Calculated properties

[r2SCAN meta-GGA] BaIr2P2 (I4/mmm): electrons per atom (filled shells, Ba 5p) = 6.0, band centre from the Fermi level (filled shells, Ba 5p) = -14.24 eV, electrons per atom (filled shells, Ir 5d) = 7.8, band centre from the Fermi level (filled shells, Ir 5d) = -4.16 eV, electrons per atom (filled shells, P 3p) = 3.8, band centre from the Fermi level (filled shells, P 3p) = -5.14 eV
[r2SCAN meta-GGA] FeNi5Sb (P4/mmm): net magnetic moment = 0.0 μB/atom
[r2SCAN meta-GGA] Rh5Ir4 (I4/mmm): computed band gap = 0.0 eV
[r²SCAN with HSE06 band edges] ordered Zr0.75Ti0.25O2 (I-42m), niobium replacing titanium (remark: further charges may be stable): unpaired electrons (charge +1) = 0.00, unpaired electrons (charge 0) = 1